VPtSSe3 [No. 156] / PBE+D3(BJ) / unit cell volume: 116.4 Å³ / number of formula units Z: 1
MgVI3Br [No. 12] / HSE06+D3(BJ) / unit cell volume (24 atoms): 719.2 Å³
MnIn [P6/mmm] / PET-OMat-S (machine-learned potential) / volume of the conventional unit cell: 122.3 Å³ / number of atoms in the cell: 6
zinc blende BAs / r²SCAN / unit-cell volume (8 atoms): 109.6 Å³
IrAl2 [No. 225] / r²SCAN / unit cell volume (12 atoms): 200.4 Å³
FeSi-type TcSi / PET-OMAD-S (machine-learned potential) / unit cell volume: 105.7 Å³ / number of atoms in the cell: 8
BaTa2S6 [No. 12] / r²SCAN / volume of the conventional unit cell (18 atoms): 487.1 Å³ / volume per atom: 27.06 Å³
CaCd2Sb2 [No. 164] / PBE / volume of the conventional unit cell: 146.7 Å³ / number of atoms in the cell: 5